{"compound": "ordered Sc0.5Al0.5N", "space_group": "Pmc2_1, #26", "system": "Vac(N), 2a site at (0, 0.18, 0.56)", "method": "HSE", "(+3/+2) charge transition level above the VBM [eV]": 0.76, "(+3/+2) charge transition level below the CBM [eV]": 3.47, "(+2/+1) charge transition level above the VBM [eV]": 1.30, "(+2/+1) charge transition level below the CBM [eV]": 2.92, "(+1/0) charge transition level above the VBM [eV]": 2.87, "(+1/0) charge transition level below the CBM [eV]": 1.36}
{"compound": "Ru3Al2Si3", "space_group": "No. 2", "system": "Dy substituting for Ru, 2i site at (0.04, 0.29, 0.42)", "method": "r2SCAN with HSE06 band edges", "remark": "4f levels left out", "(+1/0) charge transition level above the VBM [eV]": 0.23, "(+1/0) charge transition level below the CBM [eV]": 0.37, "(0/−1) charge transition level above the VBM [eV]": 0.30, "(0/−1) charge transition level below the CBM [eV]": 0.30}